Simulation summary

LAK run on tin(IV) oxide (Pa3̄), cell parameters taken from PbO₂ (remark: doubtful: the gap is so narrow that the bands may be crossed or inverted) finished: theoretical min. direct gap = 0.188 eV; vs experimental value: unstrained SnO2 (rutile, P42/mnm): band gap 3.5 eV
r²SCAN + spin-orbit coupling run on BaSn (Cmcm), valence-band holes (remark: The undoped crystal's own electrons and holes change the coefficient by 10 μV/K or more up to 10²⁰ per cm³ at 300 K, up to 10²⁰ at 600 K and up to 10²¹ at 900 K, and the second set's often at heavier doping and lower temperature too. Those values, of which some even have their sign reversed, hang on the overlap, and on giving electrons and holes the same relaxation time. r2SCAN can close a real gap. HSE06 gives these bands no gap) finished: S at carrier concentration 1e+18 cm⁻³ and T = 600 K = -8 uV/K, S at carrier concentration 1e+19 cm⁻³ and T = 600 K = -8 uV/K, S at carrier concentration 1e+20 cm⁻³ and T = 600 K = -5 uV/K, S at carrier concentration 1e+21 cm⁻³ and T = 600 K = 11 uV/K
r2SCAN run on cubic strontium difluoride (Fm3̄m), calculated at 300 K finished: cubic anharmonic force as a percentage of the harmonic force at classical thermal displacements = 21, Γ_4ph as a percentage of Γ_total for heat-carrying phonons = 9, wave-like tunneling share of κL in percent = 2
r2SCAN run on CsCo2P2 (I4/mmm) finished: net magnetic moment μ = 0.0 μ_B/atom
r²SCAN with HSE06 band edges run on half-Heusler TaCoSn, point defect V_Sn, in the growth environment that most promotes this defect finished: energy of formation for net charge +2 with the electron chemical potential at the VBM = 3.52 eV
BEEF-vdW run on Ba2CoGa (R3m) (remark: doubtful) finished: average vF = 1.981 10⁵ m/s
r2SCAN run on Sc4Hf2Al3N3 (C2/c) finished: total DOS at the Fermi energy calculated with SOC = 0.35 per eV per atom, cohesive energy per atom with spin-orbit coupling (SOC) = 5.67 eV per atom
r2SCAN run on YAuIn (P-62m) finished: frequency of the highest phonon mode = 182 cm^-1, mean phonon frequency = 109 cm^-1, Debye temperature from the mean phonon frequency = 208 K, width of the largest phonon bandgap = 0 cm^-1, zero-point vibrational energy (ZPVE) = 20.2 meV per atom, cv at 298 K = 0.182 J/(g K)